Computed values

We ran DFT-r2SCAN on orthorhombic Ba6IrAu (space group Fdd2, no. 43) and found that its unit cell volume (Z = 8) is 3361 Å³ and its volume per atom is 52.51 Å³.

We ran DFT-HSE06 on tetragonal BeHg2Zn2Se5 (space group I-4m2, no. 119) and found that its cell volume V is 482.1 Å³ and its number of atoms in the cell is 20.

We ran DFT-r2SCAN on tetragonal Sr8NiSi (space group P4/nmm, no. 129) and found that its volume of the conventional unit cell is 914.0 Å³, its number of atoms in the cell is 20 and its volume per atom is 45.70 Å³.

When orthorhombic RbKAu2SeS (space group Amm2, no. 38) is calculated with DFT-PBEsol, the cell volume is 354.0 Å³ and the number of formula units Z is 2.

We ran rigid-ion Morse (force field) on hexagonal MgSc2SnO6 (space group P-6m2, no. 187) and found that its cell volume V (Z = 1) is 124.3 Å³.

When rhombohedral KLaO2 (space group R-3m, no. 166) is calculated with DFT-HSE06, the cell volume (hexagonal axes) is 223.1 Å³, the number of formula units Z is 3 and the volume per atom is 18.59 Å³.

When monoclinic Li2ScNbS4 (space group P2/m, no. 10) is calculated with PET-OMAD-S (machine-learned potential), the conventional cell volume (8 atoms) is 131.0 Å³.

When orthorhombic Ba6Ti4Nb4O19 (space group Fmm2, no. 42) is calculated with DFT-r2SCAN, the conventional cell volume is 1815 Å³, the number of atoms in the cell is 132 and the volume per atom is 13.75 Å³.